According to r2SCAN, Cu1 Ge1 Tb1 [P6_3mc, hexagonal] (remark: metallic, and in good metals electrons carry most of the heat) has a bulk over shear modulus of 1.71, a longitudinal sound speed of 4.26 km/s, a transverse sound speed of 2.44 km/s, a mean sound speed of 2.71 km/s, a Debye temperature of 302 K and a minimum lattice thermal conductivity of 0.71 W/(m K).
According to r2SCAN, LiMoO2 [P-1] has a lattice thermal conductivity in its best direction at 300 K by the Boltzmann equation in r2SCAN of 9.58 W/(m K).
At the r2SCAN level, Ca2 Mg4 Sr3 [P-3m1, trigonal] shows a field gradient Vzz (Ca) of 0.25 ×10²¹ V/m², a field gradient's asymmetry (Ca) of 0.00, a quadrupole coupling size (Ca) of 0.247 MHz and a highest NQR line (Ca) of 0.053 MHz.
According to r2SCAN+SOC, CrSiSe3 [R-3] has a magnetic anisotropy constant of -0.052 MJ/m³ and a magnetic anisotropy energy of -0.036 meV per magnetic atom.